Computed values

formula  symmetry  theory  remark  result
InAgTeSe  #9  r²SCAN with spin–orbit coupling  The undoped crystal's own electrons and holes change the coefficient by 10 μV/K or more up to 10¹⁸ per cm³ at 600 K and up to 10¹⁹ at 900 K, and the second set's often at heavier doping and lower temperature too. Those values, of which some even have their sign reversed, hang on the gap, and on giving electrons and holes the same relaxation time. r2SCAN usually makes a gap too narrow. HSE06 gives these bands a gap of 0.81 eV  smallest eigenvalue of the σ/τ tensor at zero doping and 300 K 0.00048 ×10¹⁸ per Ω m s; smallest eigenvalue of the σ/τ tensor at zero doping and 600 K 0.061 ×10¹⁸ per Ω m s; smallest eigenvalue of the σ/τ tensor at zero doping and 900 K 0.39 ×10¹⁸ per Ω m s
Y2ScIn3Se6  C2/m  r²SCAN with spin–orbit coupling  The undoped crystal's own electrons and holes change the coefficient by 10 μV/K or more up to 10¹⁸ per cm³ at 900 K, and the second set's often at heavier doping and lower temperature too. Those values hang on the gap, and on giving electrons and holes the same relaxation time. r2SCAN usually makes a gap too narrow. HSE06 gives these bands a gap of 0.95 eV  undoped electrical conductivity over relaxation time at 600 K 0.017 ×10¹⁸ per Ω m s; undoped electrical conductivity over relaxation time at 900 K 0.24 ×10¹⁸ per Ω m s